Simulation summary

Calculations on Ni2Sc2O7 (Fd-3m) with GW (G0W0@r²SCAN) yield a quasiparticle weight at the valence band maximum of 0.68 and a QP weight at the CBM of 0.68.